Calculated properties

tetragonal intermetallic Fe2NiAl3 [P4/mmm, No. 123], in the Fe2IrAl3 lattice by HLE17 → density of states within about 0.2 eV of the Fermi level 0.620 states/eV per atom, spin polarisation near the Fermi level -46.78 %, largest spin moment on one atom 2.162 μB
monoclinic scandium hafnium vanadium carbide (ScHf2VC4) [P2/m, No. 10], -3% equibiaxial strain in (010) by r2SCAN → density of states within about 0.2 eV of the Fermi level 0.169 states/eV per atom, mean in-plane stress, positive in tension -17.99 GPa
(001)-oriented monoclinic intermetallic Y5Ir2 surface [C2/c, No. 15], 7.1 Å thick film by HSE06 → density of states within about 0.2 eV of the Fermi level 0.745 states/eV per atom
cubic intermetallic LaYGaZn [F-43m, No. 216], in the LaYGaAl lattice by HSE06 → density of states within about 0.2 eV of the Fermi level 0.536 states/eV per atom, mean Fermi velocity 4.293 10⁵ m/s